Computed values

r²SCAN with HSE06 band edges predicts that Cr3Si on Si(111) (remark: this method failed its lab check) has an electron barrier of 0.47 eV and a hole barrier of 0.65 eV.
HISS+SOC gives a nanosheet of lutetium oxybromide (bilayer, one layer rotated by 180°, Br directly above O) an electron affinity of 2.80 eV.
r²SCAN+rVV10 gives Sr2ScAlSe5 in Cmc21 a nearest neighbours (Al–Se) of 2.33 Å, a nearest neighbours (Sc–Se) of 2.60 Å and a nearest neighbours (Sr–Se) of 3.07 Å.
r²SCAN+rVV10 predicts that LaMg3(100) on a GeAsSe(001) substrate (remark: this method failed a lab check: work of separation) has a work of separation of 1.88 J/m².
DFT-r2SCAN predicts that zinc oxide in P3m1 has a strongest Raman line of 86 cm-1, a strongest Raman line percent of area of 32, a strongest Raman line efficiency of 16 ×10⁻⁹ per cm per sr, a total Raman efficiency of 50 ×10⁻⁹ per cm per sr and a mean electronic permittivity of 4.46. Measurements on ZnO (wurtzite, P63mc) find an electronic permittivity of 3.74.
DFT-r2SCAN predicts that calcium zirconium oxide (Ca2Zr3O8) in C2/m has an electron density of states mass of 1.3 m_e, an effective density of conduction states at 300 K of 3.7e+19 per cm³, a distance to the next conduction band of 0.37 eV, a hole mass of 2.6 m_e, a hole density of states mass of 7.2 m_e and an effective density of valence states at 300 K of 4.9e+20 per cm³.
DFT-r2SCAN predicts that cadmium beryllium sulfide (Cd3BeS4) in I-42m has a shear modulus of 24.6 GPa, a Young's modulus of 66.0 GPa, a Poisson ratio of 0.34, a density of 4.47 g/cm³, a hydrostatic bulk modulus of 68.1 GPa and a universal anisotropy index of 0.81.
r²SCAN+U predicts that Na3Ca2UO6 in C2/m has an electrons per atom (filled shells, U 6d) of 1.7, a band centre from the valence band top (filled shells, U 6d) of -3.82 eV, an electrons per atom (filled shells, U 5f) of 2.6, a band centre from the valence band top (filled shells, U 5f) of -1.54 eV, an electrons per atom (filled shells, O 2p) of 5.0 and a band centre from the valence band top (filled shells, O 2p) of -2.75 eV.